Calculated properties

hexagonal V$_{6}$ON$_{5}$ [P-62m] by r2SCAN meta-GGA -> conventional cell volume (Z = 1) 102.2 Å³, volume per atom 8.520 Å³
cubic LiNbIrIn [F-43m] by r2SCAN meta-GGA -> cell volume V (16 atoms) 253.6 Å³, volume per atom 15.85 Å³
cubic MgGa$_{2}$O$_{4}$ [P2$_{1}$3] by r2SCAN meta-GGA -> cell volume V 573.4 Å³, number of atoms in the cell 56, volume per atom 10.24 Å³
orthorhombic ordered Ta$_{2.5}$Nb$_{0.5}$S$_{2}$ [Cmmm] by rVV10 -> unit cell volume 364.6 Å³, number of atoms in the cell 20